{"compound": "Cs3Na2Cl5", "space_group": "P4/mmm", "method": "r2SCAN+rVV10", "unit cell volume [Å³]": 345.1, "number of formula units Z": 1}
{"compound": "Pd6InBBi", "space_group": "F-43m", "method": "DFT (PBEsol)", "unit cell volume [Å³]": 556.6, "number of atoms in the cell": 36}
{"compound": "MgGd2O4", "space_group": "Cmce", "method": "r2SCAN meta-GGA", "conventional cell volume (Z = 4) [Å³]": 371.8}
{"compound": "KTl2AuO2", "space_group": "Pnnm", "method": "rev-vdW-DF2", "volume of the conventional unit cell (12 atoms) [Å³]": 279.1}
{"compound": "CuSrBaSb", "space_group": "F-43m", "method": "r2SCAN meta-GGA", "volume of the unit cell [Å³]": 523.3, "number of formula units Z": 4}
{"compound": "CaMgGa", "space_group": "Pmmn", "method": "r2SCAN meta-GGA", "unit cell volume [Å³]": 147.6, "number of formula units Z": 2, "volume per atom [Å³]": 24.60}
{"compound": "V3O8H", "space_group": "P2_1/m", "method": "r2SCAN+rVV10", "unit-cell volume [Å³]": 262.8, "number of atoms in the cell": 24}
{"compound": "AgGdGe", "space_group": "P-62m", "method": "r2SCAN+rVV10", "unit cell volume [Å³]": 187.0, "number of atoms in the cell": 9}
{"compound": "MgAs2P2", "space_group": "P2_1/c", "method": "r2SCAN meta-GGA", "cell volume V (Z = 2) [Å³]": 215.7}
{"compound": "Cs2MoO4", "space_group": "Fddd", "method": "r2SCAN meta-GGA", "conventional cell volume [Å³]": 1397, "number of formula units Z": 8}
{"compound": "B3AlNP3", "space_group": "Amm2", "method": "GFN1-xTB (tight binding)", "volume of the conventional unit cell (Z = 2) [Å³]": 195.5}
{"compound": "D023 HfAl3", "space_group": "I4/mmm", "method": "DFT (PBEsol)", "cell volume (Z = 4) [Å³]": 268.3}
{"compound": "Pb7SnSe8", "space_group": "Fm-3m", "method": "GFN1-xTB (tight binding)", "cell volume [Å³]": 1628, "number of formula units Z": 4}
{"compound": "AuLuSTe", "space_group": "R-3m", "method": "rVV10", "cell volume V (hexagonal axes) [Å³]": 643.1, "number of atoms in the cell": 24}
{"compound": "PtIrCo2", "space_group": "Cmcm", "method": "r2SCAN meta-GGA", "conventional cell volume [Å³]": 208.8, "number of formula units Z": 4}
{"compound": "IrCoGe4", "space_group": "P4/mmm", "method": "DFT (PBEsol)", "unit cell volume (6 atoms) [Å³]": 95.06}
{"compound": "zinc-blende Si0.5Ge0.5", "method": "r2SCAN+rVV10", "unit-cell volume [Å³]": 170.3, "number of atoms in the cell": 8}
{"compound": "AlGa2Pt2", "space_group": "P-3m1", "method": "PET-OMAD-S (machine-learned potential)", "unit cell volume (Z = 1) [Å³]": 80.40}
{"compound": "tetragonal Ru2Si3", "method": "DFT (PBEsol)", "cell volume [Å³]": 272.5, "number of atoms in the cell": 20}
{"compound": "Zr5CSb3", "space_group": "P6_3/mcm", "method": "r2SCAN meta-GGA", "unit cell volume [Å³]": 359.3, "number of formula units Z": 2}
{"compound": "Ge7Si", "space_group": "Cm", "method": "DFT (PBEsol)", "cell volume [Å³]": 358.6, "number of formula units Z": 2, "volume per atom [Å³]": 22.41}
{"compound": "WCl3", "space_group": "Pm-3m", "method": "r2SCAN meta-GGA", "unit-cell volume [Å³]": 107.7, "number of atoms in the cell": 4}
{"compound": "Na3TaO4", "space_group": "I-43m", "method": "r2SCAN meta-GGA", "unit cell volume [Å³]": 770.6, "number of formula units Z": 8}
{"compound": "MoVSi2", "space_group": "Pmmm", "method": "PET-MAD-S 1.6 (machine-learned potential)", "cell volume V (4 atoms) [Å³]": 53.51}
{"compound": "Cr2NbC2", "space_group": "R-3m", "method": "DFT (PBEsol)", "conventional cell volume (hexagonal axes) [Å³]": 154.4, "number of atoms in the cell": 15}
{"compound": "Mg2C", "space_group": "Fm-3m", "method": "r2SCAN meta-GGA", "unit-cell volume (12 atoms) [Å³]": 159.4}
{"compound": "Al2Ge2O7", "space_group": "C2/c", "method": "r2SCAN meta-GGA", "unit cell volume [Å³]": 504.2, "number of formula units Z": 4}
{"compound": "ZrSPo", "space_group": "Pnma", "method": "PET-MAD-S 1.6+D3(BJ) (machine-learned potential)", "unit cell volume [Å³]": 336.5, "number of formula units Z": 4, "volume per atom [Å³]": 28.04}
{"compound": "MnTiIrO6", "space_group": "Cmm2", "method": "r2SCAN+U", "unit-cell volume [Å³]": 1460, "number of atoms in the cell": 144, "volume per atom [Å³]": 10.14}
{"compound": "antifluorite Mg2Ge", "method": "PET-OMat-S (machine-learned potential)", "cell volume [Å³]": 263.5, "number of formula units Z": 4}
{"compound": "Tl2GaZr", "space_group": "I4/mmm", "method": "DFT (PBEsol)", "volume of the conventional unit cell [Å³]": 170.1, "number of atoms in the cell": 8}
{"compound": "YSeCl", "space_group": "Pnma", "method": "r2SCAN+D3", "cell volume V (12 atoms) [Å³]": 263.8, "volume per atom [Å³]": 21.98}